MoSi2C3 (space group I-4m2) | PBEsol+DMFT | electronic heat capacity coefficient 10.158 mJ/(mol K²)